Calculated properties

At the r2SCAN+rVV10 level, F-43m ScNiSb(110) on P42/mnm TiO2(110) shows a work of interfacial separation of 1.15 J m⁻², a minimum atom–atom distance between film and substrate of 2.00 Å and a dipole-induced potential shift at the interface of -0.856 eV.